First-principles data

[DFT-HSE06] (110) Te2SO7 surface (Pmn2_1), outermost layer O, subsurface 2 O, from the bulk band edges: surface ionization potential = 8.57 eV
[DFT-HSE06] diamond cubic Si (Fd-3m), complex of hydrogen at an interstitial site and selenium at a substitutional site: pairing energy (Se_Si^0 + H_i^+1 → (Se_Si-H_i)^+1, isolated defects minus complex) = 1.97 eV, pairing energy (Se_Si^+1 + H_i^-1 → (Se_Si-H_i)^0, isolated defects minus complex) = 1.56 eV